DFT results

Task: estimate the r2SCAN+rVV10 result for monoclinic tungsten(V) fluoride (WF₅) (space group C2/c, No. 15).
Answer: cell volume V (Z = 4) 316.1 Å³

Task: estimate the DFT-PBEsol result for tetragonal Ge2 Ni1 Ru1 Sr1 (space group I-4m2, No. 119).
Answer: unit cell volume 179.5 Å³, number of formula units Z 2 and volume per atom 17.95 Å³

Q: What does MACE-MPA-0 (machine-learned potential) give for orthorhombic Ni2 Pd3 Pt1 Si3 (space group Amm2, No. 38)?
A: The unit cell volume (Z = 2) is 241.3 Å³.

Task: estimate the revPBE result for monoclinic Hg3 S2 Se1 (space group Cm, No. 8).
Answer: unit cell volume (24 atoms) 700.2 Å³

Task: estimate the r2SCAN+rVV10 result for monoclinic Ag1 Al1 Au6 Zn2 (space group P2₁, No. 4).
Answer: unit cell volume (20 atoms) 327.4 Å³

Q: What does optPBE-vdW give for TiZrS3Se (space group Cm)?
A: The cell volume is 271.2 Å³ and the number of formula units Z is 2.

Task: estimate the DFT-PBEsol result for ZrRuSi2 (space group Pmn21).
Answer: volume of the unit cell 119.8 Å³, number of atoms in the cell 8 and volume per atom 14.98 Å³

Q: What does PBE+D3 give for monoclinic disilver carbonate?
A: The conventional cell volume (Z = 2) is 152.3 Å³ and the volume per atom is 12.69 Å³.